DFT results

Task: estimate the GGA-PBE result for zirconium silicon telluride (ZrSiTe) (P4/nmm) (remark: doubtful: it relaxed to a cell whose proportions differ from the given one's by over 8%).
Answer: unit-cell volume 138.6 Å³ and number of atoms in the cell 6

Task: estimate the r²SCAN result for LaCoNiAs2 (P4/nmm).
Answer: unit-cell volume 167.6 Å³, number of formula units Z 2 and volume per atom 16.76 Å³